{"formula": "Cd2TeSe", "sg": "P-4m2", "xc": "G₀W₀@r2SCAN", "N_v*K* (holes, G_0W_0)": 0.9, "hole mass m_h at the G_0W_0 level (min. over directions) [mₑ]": 0.45, "hole mass m_h at the G_0W_0 level (max. over directions) [mₑ]": 0.68, "assured hole Fermi-surface complexity factor N_v*K* at the G₀W₀ level": 0.9, "assured G0W0 hole DOS effective mass [mₑ]": 0.46}
{"formula": "In2GeS", "sg": "I-42d", "xc": "G₀W₀@r2SCAN", "N_v*K* (holes, G_0W_0)": 1.8, "hole mass m_h at the G_0W_0 level (min. over directions) [mₑ]": 0.93, "hole mass m_h at the G_0W_0 level (max. over directions) [mₑ]": 1.35, "assured hole Fermi-surface complexity factor N_v*K* at the G₀W₀ level": 1.8, "assured G0W0 hole DOS effective mass [mₑ]": 1.72}